r²SCAN+rVV10 gives V3CAs (Cmcm) a bulk modulus of 207 GPa.
r²SCAN+rVV10 gives scandium bromide (R-3c) a formation energy of -1.88 eV per atom. When ScBr3 (R-3) is measured, the formation enthalpy is -743.1 kJ/mol (298 K).
r²SCAN with HSE06 band edges gives interstitial O in CaMgP2O7 (P-1) an emission width at 300 K (electron capture at charge -1) of 1.06 eV.
r2SCAN predicts that Lu5Zr3Co16 (P-4m2) has a volume of 14.4 Å³ per atom.
r²SCAN+rVV10 with HSE06 band edges predicts that a Se antisite on the Cd site in cadmoselite (cadmium selenide) (remark: further charges may be stable) has an emission width at 300 K (electron capture at charge +1) of 0.39 eV.
r²SCAN+D3(BJ) gives C2H12Tl2N2 (P21/c) (remark: doubtful) a lattice constant c of 11.46 Å and a β of the conventional cell of 114.4 °.
r2SCAN gives Sr2Au4ZnGa3 (P-4m2) (remark: metallic, and in good metals electrons carry most of the heat) a bulk over shear modulus of 3.93, a longitudinal sound speed of 3.29 km/s, a transverse sound speed of 1.43 km/s, a mean sound speed of 1.62 km/s, a Debye temperature of 174 K and a minimum lattice thermal conductivity of 0.45 W/(m K).
r2SCAN gives TiVMn (Amm2) an electrons per atom (filled shells, Ti 3d) of 2.9, a band centre from the Fermi level (filled shells, Ti 3d) of -1.39 eV, an electrons per atom (filled shells, V 3d) of 4.0, a band centre from the Fermi level (filled shells, V 3d) of -1.56 eV, an electrons per atom (filled shells, Mn 3d) of 5.9 and a band centre from the Fermi level (filled shells, Mn 3d) of -2.09 eV.
r²SCAN + spin-orbit coupling gives mobile holes (h⁺) in ordered Mg0.75Hg0.25Se (Pmn2_1) a highest power factor over relaxation time (300 K) of 7.6 ×10¹⁰ W/(m K² s), a highest power factor over relaxation time (600 K) of 19 ×10¹⁰ W/(m K² s) and a highest power factor over relaxation time (900 K) of 28 ×10¹⁰ W/(m K² s).
r2SCAN predicts that Ga3Au4Sr2Ge (P-4m2) has a plasma frequency of 4.83 eV, a rms Fermi velocity of 7.16 ×10⁵ m/s, a resistivity times mean free path of 15.6 ×10⁻¹⁶ Ω m², a lowest plasma frequency of 2.66 eV, a highest plasma frequency of 5.60 eV and a resistivity times mean free path along best axis of 11.4 ×10⁻¹⁶ Ω m².
r2SCAN predicts that SnSbF5 (Cc) has a strongest infrared line of 83 cm-1, a strongest infrared line's intensity of 378 km/mol, a total infrared intensity of 3157 km/mol and a highest polar longitudinal frequency of 615 cm-1.
r²SCAN+U gives AlIn5Cu6O12 (P-31m) a volume of 13.0 Å³ per atom.
r2SCAN predicts that Cl substituting for Se (site 2 of 2) in Pb8S3Se4Te (P4/mmm) (1 in 8) has a lattice constant a of 4.370 Å, a lattice constant c of 24.53 Å, a mean distance from the doped site to its 6 nearest neighbours of 3.116 Å and a change in volume per atom of 0.304 %.
G0W0@HSE06 gives Sr2PbO4-type cadmium stannate (geometry: r2SCAN) a computed band gap of 2.65 eV.
r2SCAN gives Pd3NiSr2As4 (P-4m2) a states at the Fermi level of 0.53 per eV per atom.
r2SCAN gives Mg2HfFe9 (R-3m) a plasma frequency of 3.76 eV, a rms Fermi velocity of 3.40 ×10⁵ m/s, a resistivity times mean free path of 15.5 ×10⁻¹⁶ Ω m², a lowest plasma frequency of 3.48 eV, a highest plasma frequency of 3.90 eV and a resistivity times mean free path along best axis of 15.0 ×10⁻¹⁶ Ω m².
r2SCAN predicts that Nb3ScMg4N8 (R-3m) has an interband ε2 (0.5 eV) of 4.2, an interband ε2 (0.75 eV) of 4.8, an interband ε2 (1 eV) of 3.3, an interband ε2 (1.25 eV) of 1.2, an interband ε2 (1.5 eV) of 0.40 and an interband ε2 (2 eV) of 0.20.
r2SCAN gives FeCo2Al8 (Immm) a net magnetic moment of 0.00 μB per atom.
r2SCAN predicts that Ti5Ge3N (P6_3/mcm) has an electron phonon coupling lambda of 0.37, a three lowest branches share of lambda of 15 %, a superconducting temperature of 0.24 K, a superconducting temperature anisotropic of 0.25 K, a superconducting temperature by McMillan's formula of 0.28 K and a superconducting temperature by Allen and Dynes formula of 0.28 K.
r²SCAN+rVV10 shifted to the HSE06 gap predicts that C15H8FNO2 (P-1) has a refractive index at long wavelengths of 1.94, an electronic permittivity of 3.77, a refractive index at 589 nm of 2.06, a birefringence at long wavelengths of 0.761, a birefringence at 589 nm of 0.954 and a Abbe number of 9.1.
r2SCAN predicts that ZnPtMnCr (F-43m) has a sizes of spin moments (with spin-orbit coupling, Cr) of 3.20 μB, a sizes of spin moments (with spin-orbit coupling, Mn) of 3.87 μB, a sizes of spin moments (with spin-orbit coupling, Pt) of 0.23 μB and a net spin moment (with spin-orbit coupling) of 0.81 μB per formula unit.
r2SCAN gives ScMgZnGa (F-43m) an absorption of a small sphere in water (400 to 700 nm) of 12 μm²/μm³ and an absorption of a small sphere in water (700 to 1350 nm) of 6.5 μm²/μm³.
r²SCAN+rVV10 gives TaTe2Cl6 (P-1) a mean electron effective mass of 1.30 electron masses.
r2SCAN predicts that Pt2Fe (Cmcm) has a density of 17 g/cm³.
optB88-vdW gives the (010) surface of Sc2In2GaN5 (Immm) (6.8 Å film) a surface electron affinity of 3.83 eV.
r2SCAN predicts that La6CN2F3 (C2/m) has a states at the Fermi level per eV per atom of its element (La 5d) of 0.56, a states at the Fermi level per eV per atom of its element (La 4f) of 0.10, a states at the Fermi level per eV per atom of its element (C 2p) of 0.054, a states at the Fermi level per eV per atom of its element (N 2p) of 0.030 and a states at the Fermi level per eV per atom of its element (F 2p) of 0.025.
r2SCAN predicts that AlLiCs2Cl6 (P-3m1) (remark: without LO-TO splitting) has a highest zone-center phonon frequency of 421 cm⁻¹.
r2SCAN predicts that Al6NaRb2F21 (C2) (remark: signs depend on the cell's orientation) has a second-harmonic coefficient (d22) of 0.05 pm/V, a second-harmonic coefficient (d14) of -0.02 pm/V, a second-harmonic coefficient (d23) of -0.02 pm/V and a second-harmonic coefficient (d16) of 0.02 pm/V.
r2SCAN predicts that RuLa2Ca (C2/m) has a wavelength (dip in reflectance) of 400 nm and a reflectance (dip in reflectance) of 48 %.
r²SCAN+U predicts that CrCuO3 (P-1) has a magnetisation of 0.23 T.
r2SCAN gives Y2RhAuIn4 (Amm2) a permittivity at 633 nm (ε1) of -1.8 and a permittivity at 633 nm (ε2) of 21.
r²SCAN+rVV10 predicts that BaSrAs2 (P-62m) has a hole mass (in the ab plane) of 1.4 m_e and a hole mass (along c) of 0.51 m_e.